DFT results

ThVB$_{4}$ (space group Cmmm, orthorhombic); DFT (PBEsol); cell volume V 256.8 Å³; number of formula units Z 4
Ca2Os2SiGeC (space group Cm); r2SCAN+SOC; cell volume V (Z = 2) 248.4 Å³
ordered Cd$_{0.5}$Hg$_{0.5}$S (space group P3m1, trigonal); DFT (PBEsol); cell volume V (4 atoms) 100.7 Å³
CaF2-type CoSi$_{2}$; DFT (r2SCAN); cell volume V 150.0 Å³; number of formula units Z 4; volume per atom 12.50 Å³
HfTaBe4C4 (space group P-3m1); DFT (r2SCAN); cell volume V 176.6 Å³; number of atoms in the cell 20
NiPtTe2 (space group R-3m); DFT (r2SCAN); cell volume V (hexagonal axes, 24 atoms) 528.2 Å³
NiRuAsO6 (space group P312); r2SCAN+U; cell volume V 92.07 Å³; number of formula units Z 1; volume per atom 10.23 Å³
Cs$_{3}$RbAu$_{2}$P$_{2}$ (space group Pm, monoclinic); r2SCAN+rVV10; cell volume V 263.6 Å³; number of formula units Z 1